{"formula": "BeAl₂S₄", "sg": "I-4, no. 82", "xc": "r²SCAN", "energy above hull [meV/atom]": 8, "cohesive energy [eV/atom]": 4.50, "density [g/cm³]": 2.37}